Within r²SCAN, Ca2MgIn2 (C2/m) is found to have a reflectivity (450 nm) of 49 %, a reflectivity (550 nm) of 62 %, a reflectivity (633 nm) of 65 % and a reflectivity (650 nm) of 65 %. Co4Ni (I4/m) was studied in r²SCAN, where its reflectivity (450 nm) equals 58 %, its reflectivity (550 nm) equals 61 %, its reflectivity (633 nm) equals 65 % and its reflectivity (650 nm) equals 66 %. V2Mo3Ru (I41/amd) was studied in r²SCAN, where its reflectivity (450 nm) equals 62 %, its reflectivity (550 nm) equals 61 %, its reflectivity (633 nm) equals 61 % and its reflectivity (650 nm) equals 60 %. Y3Pt2 (R-3) was studied in r²SCAN, where its reflectivity (450 nm) equals 44 %, its reflectivity (550 nm) equals 55 %, its reflectivity (633 nm) equals 56 % and its reflectivity (650 nm) equals 56 %.